{"formula": "FeIr3 intermetallic", "sg": "I4/mmm", "case": "(112) surface plane, top layer FeIr3, then FeIr3", "xc": "r2SCAN", "sphere-integrated magnetisation of the outermost iron atoms [μB]": 3.37}
{"formula": "TaMnIrPt intermetallic", "sg": "Pmmm", "case": "(111) surface plane, top layer TaMnIrPt, then TaMnIrPt", "xc": "r2SCAN", "sphere-integrated magnetisation of the outermost manganese atoms [μB]": 4.03, "sphere-integrated magnetisation of the outermost tantalum atoms [μB]": 0.26}
{"formula": "magnesium ferrite(130) surface", "sg": "Cmcm", "case": "top layer O, then Mg", "xc": "r²SCAN+U", "sphere-integrated magnetisation of the outermost iron atoms [μB]": 3.85}
{"formula": "barium iron nitride BaFeN2", "sg": "Cmce", "case": "(130) surface plane, top layer Ba, then N, Fe, N and Ba", "xc": "r2SCAN", "remark": "The ionisation energy lies outside the usual range, so it may be wrong", "sphere-integrated magnetisation of the outermost iron atoms [μB]": 1.63}
{"formula": "SrRu2O6", "sg": "P-31m", "case": "(0001) surface, ending in half a plane of Sr over 3 O", "xc": "r2SCAN", "sphere-integrated magnetisation of the outermost ruthenium atoms [μB]": 1.34}
{"formula": "Sr2Ni(PO4)2", "sg": "P21/c", "case": "(100) surface, ending in half a plane of Sr2O2 over PO", "xc": "r²SCAN+U", "sphere-integrated magnetisation of the outermost nickel atoms [μB]": 1.67}
{"formula": "vanadium telluride V5Te8", "sg": "C2/m", "case": "(001) surface plane, top layer a half-occupied layer of V, then Te", "xc": "r²SCAN+rVV10", "sphere-integrated magnetisation of the outermost vanadium atoms [μB]": 1.16}
{"formula": "PdPt2 intermetallic", "sg": "I4/mmm", "case": "(103) surface plane, top layer PdPt2, then PdPt2", "xc": "r2SCAN", "sphere-integrated magnetisation of the outermost platinum atoms [μB]": 0.26, "sphere-integrated magnetisation of the outermost palladium atoms [μB]": 0.24}
{"formula": "L21 ZnCo2Ge(110) surface", "case": "top layer ZnCo2Ge, then ZnCo2Ge", "xc": "r2SCAN", "sphere-integrated magnetisation of the outermost cobalt atoms [μB]": 1.36}
{"formula": "Heusler Co2FeGe", "sg": "Fm-3m", "case": "(110) surface, ending in Co2FeGe over Co2FeGe", "xc": "r2SCAN", "sphere-integrated magnetisation of the outermost iron atoms [μB]": 3.16, "sphere-integrated magnetisation of the outermost cobalt atoms [μB]": 1.57}
{"formula": "barium copper oxide Ba2CuO3", "sg": "Immm", "case": "(101) surface plane, top layer Ba, then O", "xc": "r2SCAN", "remark": "The ionisation energy lies outside the usual range, so it may be wrong", "sphere-integrated magnetisation of the outermost copper atoms [μB]": 0.47}
{"formula": "AgSiTeO6(010) surface", "sg": "C2/c", "case": "top layer Si, then 2 O and 2 O", "xc": "r2SCAN", "sphere-integrated magnetisation of the outermost silver atoms [μB]": 0.39}
{"formula": "SrCaCu(PO4)2", "sg": "P-1", "case": "(01-1) surface, ending in O over O and CuO2", "xc": "r2SCAN", "sphere-integrated magnetisation of the outermost copper atoms [μB]": 0.63}
{"formula": "NaYbS2", "sg": "R-3m", "case": "(10-11) surface, ending in half a plane of Na over S", "xc": "r2SCAN", "sphere-integrated magnetisation of the outermost ytterbium atoms [μB]": 0.73}
{"formula": "NbCoRuPt intermetallic", "sg": "Pmmm", "case": "(111) surface plane, top layer NbCoRuPt, then NbCoRuPt", "xc": "r2SCAN", "sphere-integrated magnetisation of the outermost cobalt atoms [μB]": 1.83}
{"formula": "nickel selenate(001) surface", "sg": "Cmcm", "case": "top layer a half-occupied layer of Ni, then O", "xc": "r²SCAN+U", "sphere-integrated magnetisation of the outermost nickel atoms [μB]": 1.64}
{"formula": "AlIrO4", "sg": "Cmmm", "case": "(110) surface, ending in half a plane of Al over O", "xc": "r2SCAN", "sphere-integrated magnetisation of the outermost iridium atoms [μB]": 0.68}